Calculated properties

| Formula | Symmetry | Method | Remark | Result |
|---|---|---|---|---|
| orthorhombic NaInTe₂O₆ | Pbca | BLYP | - | unit-cell volume (80 atoms) 1326 Å³ |
| Ga | I-43d | PET-OMat-S (machine-learned potential) | - | unit-cell volume (12 atoms) 228.6 Å³; volume per atom 19.05 Å³ |
| monoclinic Sn₂Se₃S | C2 | PET-OMat-S+D3(BJ) (machine-learned potential) | doubtful: it relaxed to a cell whose proportions differ from the given one's by over 8% | unit-cell volume 345.7 Å³; number of formula units Z 2 |
| RbCs2P | Fm-3m | DFT (LDA) | - | volume of the unit cell 560.3 Å³; number of atoms in the cell 16 |
| monoclinic ZnAgAu₂ | Pm | DFT-PBEsol | - | unit cell volume (Z = 1) 64.72 Å³; volume per atom 16.18 Å³ |
| tetragonal Ga₅FeSc | P4/mmm | DFT-r2SCAN | - | unit cell volume 111.1 Å³; number of atoms in the cell 7 |
| W2C | Pnnm | DFT-PBEsol | - | unit cell volume 73.74 Å³; number of formula units Z 2 |
| ε-tellurium tetraiodide | - | r2SCAN0 | - | conventional cell volume (80 atoms) 3670 Å³ |
| orthorhombic NiIr₂La₂ | Immm | DFT-r2SCAN | - | unit cell volume (10 atoms) 210.1 Å³ |
| hexagonal GST124 | R3̄m | rev-vdW-DF2 | - | unit cell volume (hexagonal axes, Z = 3) 652.5 Å³; volume per atom 31.07 Å³ |
| Ce3Si2B12 | Cmmm | DFT-r2SCAN | - | conventional cell volume (34 atoms) 400.2 Å³ |
| orthorhombic TiSi₂O₆ | C222 | PET-OMat-S+D3(BJ) (machine-learned potential) | - | cell volume V 284.5 Å³; number of atoms in the cell 18 |
| orthorhombic Cd₄Y | Pmma | DFT-r2SCAN | - | volume of the unit cell (Z = 2) 232.3 Å³ |
| orthorhombic Ga₃InPSb₃ | Amm2 | DFT-r2SCAN | - | conventional cell volume 451.2 Å³; number of formula units Z 2 |
| A15 SnV₃ | - | vdW-DF3-opt2 | - | conventional cell volume 119.3 Å³; number of formula units Z 2 |
| orthorhombic Ga₅AlMn₂ | C222 | DFT-r2SCAN | - | volume of the conventional unit cell 243.0 Å³; number of formula units Z 2 |